Calculated properties

monoclinic Sc$_2$Nb$_2$Fe$_2$SiGe$_3$ (Cm, No. 8) (biaxially strained by -1.5% in the (100) plane) was studied in DFT (r2SCAN), where its maximum first-shell Si–neighbour separation r$_{max}$ equals 2.735 Å and its lattice strain perpendicular to the (100) planes equals 1.224 %.